AlIn3PAsSb2 [Cm] was studied in r2SCAN, where its unit cell volume equals 471.5 Å³ and its number of formula units Z equals 2.

Hf2PtP [P21/m] was studied in r2SCAN, where its unit cell volume (8 atoms) equals 142.3 Å³.

Pt3Zn2Tl2S6 [R-3m] was studied in r²SCAN+rVV10, where its unit cell volume (hexagonal axes) equals 774.2 Å³, its number of formula units Z equals 3 and its volume per atom equals 19.85 Å³.

Within rigid-ion Morse (force field), MnNiO2 [P2/m] is found to have a unit cell volume of 40.18 Å³ and a number of formula units Z of 1.

Within r2SCAN, MoFeSr3O7 [I4mm] is found to have a unit cell volume (24 atoms) of 320.6 Å³.

Within HSE06, RuPdP [F-43m] is found to have a unit cell volume of 168.7 Å³ and a number of formula units Z of 4.

Within r²SCAN+rVV10, GaCuBa2 [R3m] is found to have a unit cell volume (hexagonal axes) of 454.4 Å³ and a number of atoms in the cell of 12.

Within PBE, InGa2Bi3 [P3m1] is found to have a unit cell volume (Z = 1) of 214.0 Å³.

Within r2SCAN, fluorite-type CoSi2 [Fm-3m] is found to have a unit cell volume (12 atoms) of 150.1 Å³.

α-vanadium(V) oxide was studied in PBEsol, where its unit cell volume equals 177.9 Å³ and its number of formula units Z equals 2.

Within SCAN, ordered Ga0.2Al0.8As0.8Sb0.2 [I-4m2] is found to have a unit cell volume of 480.6 Å³, a number of atoms in the cell of 20 and a volume per atom of 24.03 Å³.

Within r²SCAN+rVV10, InMg3K24I32 [Fm-3m] is found to have a unit cell volume (480 atoms) of 21340 Å³.